Simulation summary

AuScS2 (space group R-3m) by r2SCAN -> total magnetic moment per formula unit 0.00 μB
Ca7MgZn8O16 (space group Cm) by r²SCANh -> magnetic moment per formula unit 0.00 μB
K2TlAgBr5 (space group Cmc21) by r²SCAN+rVV10 -> magnetic moment 0.00 μB/formula unit
CuO2 (space group Fd-3m) by PBE (remark: another spin order may be lower) -> total spin moment per formula unit 0.99 μB
CeSi (space group P4/mmm) by r2SCAN -> total spin moment 0.00 μB per formula unit
AgIrAsO6 (space group P-31c) by r2SCAN -> magnetic moment 0.00 μB/formula unit
Bi2ScFeO6 (space group R3) by r2SCAN (remark: another spin order may be lower) -> magnetic moment 4.99 μB per formula unit
UNiC2 (space group P4/nmm) by r2SCAN -> magnetic moment 1.82 μB/formula unit